| Compound | Symmetry | Case | Functional | λ_ep |
|---|---|---|---|---|
| Nb2BC | Cmcm | spin-orbit: if heavy | linear response in r2SCAN | 0.60 |